DFT results

Within r2SCAN meta-GGA, Mg2Ni3Sn2 (space group R3m) is found to have a cell volume per atom of 16.0 A^3/atom.